Simulation summary

We ran PBEsol on tantalum monosulfide in No. 187 and found that its unit cell volume is 30.06 Å³ and its number of atoms in the cell is 2.
We ran PBE on CuLiCl2 in No. 123 and found that its unit cell volume is 67.73 Å³ and its number of atoms in the cell is 4.
When Sc2FeRh9 in P4/mmm is calculated with r2SCAN, the unit cell volume is 172.3 Å³, the number of atoms in the cell is 12 and the volume per atom is 14.36 Å³.
We ran r2SCAN on Cu2MgSnSe4 in I-4 and found that its unit cell volume is 383.5 Å³ and its number of formula units Z is 2.
When IrHoSi3 in No. 107 is calculated with r2SCAN, the unit cell volume (Z = 2) is 168.7 Å³.
When TaZrSi2 in No. 166 is calculated with SCAN, the unit cell volume (hexagonal axes, 12 atoms) is 215.7 Å³ and the volume per atom is 17.98 Å³.
When CH4N2Se in No. 26 is calculated with r2SCAN+D3(BJ)-ATM+SOC, the unit cell volume (32 atoms) is 376.8 Å³.
We ran r2SCAN+SOC on SnZnBa in No. 194 and found that its unit cell volume (Z = 2) is 190.0 Å³.
When Hg3SSe2 in No. 156 is calculated with GAM, the unit cell volume (12 atoms) is 375.3 Å³.
When Tb2MnO8P in No. 119 is calculated with r2SCAN+rVV10, the unit cell volume (24 atoms) is 301.0 Å³.
We ran optB86b-vdW on tantalum disulfide in No. 160 and found that its unit cell volume (hexagonal axes, 27 atoms) is 516.5 Å³.
When SnGe2As4 in No. 111 is calculated with r2SCAN+rVV10, the unit cell volume (7 atoms) is 171.9 Å³.
We ran PBEsol on TaWNiAl5 in Pmm2 and found that its unit cell volume (Z = 1) is 116.8 Å³.
When Zn5Hg2Se7 in No. 119 is calculated with PBEsol, the unit cell volume (28 atoms) is 673.9 Å³.
We ran LDA on cadmium metaphosphate in No. 15 and found that its unit cell volume is 451.0 Å³ and its number of atoms in the cell is 36.
When Zn3CdMg2Se6 in No. 156 is calculated with BLYP, the unit cell volume is 326.9 Å³ and the number of atoms in the cell is 12.
We ran r2SCAN on Ta4C3N in Pm-3m and found that its unit cell volume is 87.84 Å³ and its number of formula units Z is 1.
When Sc2OSeF2 in No. 166 is calculated with SevenNet-l3i5 (machine-learned potential), the unit cell volume (hexagonal axes) is 493.1 Å³ and the number of atoms in the cell is 36.
We ran r2SCAN on PdNi3B2 in No. 42 and found that its unit cell volume is 225.1 Å³ and its number of formula units Z is 4.
When scheelite hafnium germanate is calculated with SevenNet-l3i5 (machine-learned potential), the unit cell volume (24 atoms) is 253.6 Å³ and the volume per atom is 10.57 Å³.
We ran r2SCAN on Mg2As2O7 in P21/c and found that its unit cell volume (44 atoms) is 520.5 Å³.
When silicon monoselenide in No. 216 is calculated with r2SCAN+rVV10, the unit cell volume is 223.8 Å³ and the number of formula units Z is 4.
We ran B1WC on zinc germanate in No. 121 and found that its unit cell volume (Z = 2) is 181.8 Å³.
When Al2Ni4IrRuC in No. 123 is calculated with r2SCAN, the unit cell volume is 209.4 Å³ and the number of formula units Z is 2.
We ran rev-vdW-DF2 on Ga2NP in P3m1 and found that its unit cell volume (4 atoms) is 63.49 Å³.
We ran HSEsol on SnRh8K7Rb16Cl48 in No. 8 and found that its unit cell volume is 5128 Å³ and its number of formula units Z is 2.
We ran r2SCAN+U on MgMnP2O7 in C2 and found that its unit cell volume is 242.4 Å³ and its number of formula units Z is 2.
We ran r2SCAN on BaBiO4B in No. 11 and found that its unit cell volume (Z = 2) is 238.8 Å³ and its volume per atom is 17.06 Å³.
We ran r2SCAN+rVV10 on zinc cyanamide in No. 131 and found that its unit cell volume is 101.7 Å³ and its number of atoms in the cell is 8.
When Nb2SnSrO6 in No. 123 is calculated with MACE-MPA-0 (machine-learned potential), the unit cell volume (10 atoms) is 137.0 Å³.
We ran PET-OMat-S (machine-learned potential) on ordered ZrSn0.5Ge0.5SiN4 in No. 6 and found that its unit cell volume is 197.7 Å³ and its number of atoms in the cell is 14.
When ZnO in R3m is calculated with PBEsol, the unit cell volume (hexagonal axes) is 353.2 Å³ and the number of formula units Z is 15.